Calculated properties

crystal; system; method; electronic density of states near the Fermi level (within about 0.2 eV) [states/eV per atom]
Nb5Pd4As4; (110) film, about 7 Å thick; DFT-LDA; 0.462